Calculated properties

DFT (r2SCAN) gives Sc₄AsTe₃ in Cmmm a CV,m at 50 K of 69.6 J/(mol K), a CV,m at 100 K of 137.6 J/(mol K), a CV,m at 200 K of 180.0 J/(mol K), a CV,m at 298 K of 190.4 J/(mol K), a CV,m at 600 K of 196.8 J/(mol K) and a CV,m at 1000 K of 198.4 J/(mol K).

r²SCAN+rVV10 predicts that AgIn₃Sb₂Te₂ in P4̄m2 has a CV,m at 50 K of 99.2 J/(mol K), a CV,m at 100 K of 157.6 J/(mol K), a CV,m at 200 K of 187.2 J/(mol K), a CV,m at 298 K of 193.6 J/(mol K), a CV,m at 600 K of 198.4 J/(mol K) and a CV,m at 1000 K of 199.2 J/(mol K).

DFT (r2SCAN) gives Ta₂NiRuSn₂ in I4̄2d a CV,m at 50 K of 38.4 J/(mol K), a CV,m at 100 K of 93.6 J/(mol K), a CV,m at 200 K of 130.8 J/(mol K), a CV,m at 298 K of 141.0 J/(mol K), a CV,m at 600 K of 147.6 J/(mol K) and a CV,m at 1000 K of 148.8 J/(mol K).

DFT (r2SCAN) predicts that Mg3Ir3Si8 in F-43m has a CV,m at 50 K of 50 J/(mol K), a CV,m at 100 K of 154 J/(mol K), a CV,m at 200 K of 266 J/(mol K), a CV,m at 298 K of 307 J/(mol K), a CV,m at 600 K of 337 J/(mol K) and a CV,m at 1000 K of 344 J/(mol K).

r²SCAN+U gives K6Na2MnW6O24·12H2O in R-3m a CV,m at 50 K of 240 J/(mol K), a CV,m at 100 K of 562 J/(mol K), a CV,m at 200 K of 945 J/(mol K), a CV,m at 298 K of 1178 J/(mol K), a CV,m at 600 K of 1470 J/(mol K) and a CV,m at 1000 K of 1612 J/(mol K).

DFT (r2SCAN) predicts that PbErCuSe₃ in Pnma has a CV,m at 50 K of 73.8 J/(mol K), a CV,m at 100 K of 118.8 J/(mol K), a CV,m at 200 K of 140.4 J/(mol K), a CV,m at 298 K of 145.2 J/(mol K), a CV,m at 600 K of 148.8 J/(mol K) and a CV,m at 1000 K of 149.4 J/(mol K).

DFT (r2SCAN) predicts that Ca₂Pd₃O₈ in R3̄m has a CV,m at 50 K of 23 J/(mol K), a CV,m at 100 K of 78 J/(mol K), a CV,m at 200 K of 181 J/(mol K), a CV,m at 298 K of 240 J/(mol K), a CV,m at 600 K of 299 J/(mol K) and a CV,m at 1000 K of 315 J/(mol K).

r²SCAN+U+rVV10 predicts that NH4VO(PO4)·H2O in P21 has a CV,m at 50 K of 26 J/(mol K), a CV,m at 100 K of 72 J/(mol K), a CV,m at 200 K of 144 J/(mol K), a CV,m at 298 K of 189 J/(mol K), a CV,m at 600 K of 260 J/(mol K) and a CV,m at 1000 K of 304 J/(mol K).